AgNi2Sn in Fm-3m by DFT (PBEsol) → ΔHf -0.08 eV per atom
Pb2Pt3Se6 in P3m1 by hybrid DFT (HSE06) → ΔHf -0.47 eV per atom
MnPd2Zn in I4/mmm by DFT (PBE) → ΔHf -0.41 eV per atom
CaPt2Zn2 in I4/mmm by DFT (PBEsol) → ΔHf -0.64 eV per atom
Ba3Mn2Cd4Sb6 in C2/m by r2SCAN+rVV10 → ΔHf -0.68 eV per atom
TmRhBi in P-62m by DFT (r2SCAN) → ΔHf -0.82 eV per atom
Y2Ir3Ge5 in Ibam by DFT (r2SCAN) → ΔHf -0.78 eV per atom
ordered NaCaI1.5Br1.5 in R32 by DFT (r2SCAN) → ΔHf -1.85 eV per atom
Ti2SbS in P6_3/mmc by DFT (r2SCAN) → ΔHf -1.07 eV per atom
Ca2MgCu3 in P6_3/mmc by DFT (PBEsol) → ΔHf -0.04 eV per atom
CsCdI3 in Pm-3m by DFT (r2SCAN) → ΔHf -1.13 eV per atom
Fe3Co4Al in P4/mmm by DFT (r2SCAN) → ΔHf -0.31 eV per atom
Tl2Te3Br in Cmcm by r2SCAN+rVV10 → ΔHf -0.37 eV per atom
NbMo2CN2 in P-6m2 by PET-OMat-S (machine-learned potential) → ΔHf -0.64 eV per atom
YSc2Rh in Pnma by DFT (PBEsol) → ΔHf -0.50 eV per atom
MoTcRh2 in Pmm2 by DFT (r2SCAN) → ΔHf -0.22 eV per atom
YAuGe in P6_3mc by SevenNet-0 (machine-learned potential) → ΔHf -0.86 eV per atom
LiAlB4 in P6/mmm by DFT (PBE) → ΔHf -0.12 eV per atom
Rb2MgSnCl6 in P2_1 by r2SCAN+rVV10 → ΔHf -1.96 eV per atom
SrMnSi2 in I4/mmm by DFT (PBE) → ΔHf -0.16 eV per atom
MgPtPb in Pnma by DFT (r2SCAN) → ΔHf -0.44 eV per atom
Tl2HgS2 in C2/m by r2SCAN+rVV10 → ΔHf -0.31 eV per atom
KLaSe2 in R-3m by DFT (PBE) → ΔHf -1.83 eV per atom
α-HC(NH2)2SnI3 in Amm2 by r2SCAN+rVV10 → ΔHf -0.37 eV per atom
Tl3PbXeF5 in P4/nmm by r2SCAN+rVV10 → ΔHf -1.91 eV per atom
ordered Cd0.25Hg0.75S in P-43m by DFT (PBEsol) → ΔHf -0.28 eV per atom
Na3V2Te2O12 in P1 by DFT (r2SCAN) → ΔHf -1.85 eV per atom
LaZr2W3Os3 in P-3m1 by DFT (r2SCAN) → ΔHf -0.13 eV per atom
RbLi2LaF6 in P4/mmm by DFT (r2SCAN) → ΔHf -3.63 eV per atom
Tl4ZrO4 in Pnnm, no spin by r2SCAN+rVV10 → ΔHf -1.68 eV per atom
hematite (ferric oxide) by r2SCAN+U → ΔHf -1.70 eV per atom; vs measured: formation enthalpy = -822.2 kJ/mol (trigonal, 293 K)
Ti2Co4SnSi in R-3m by DFT (r2SCAN) → ΔHf -0.51 eV per atom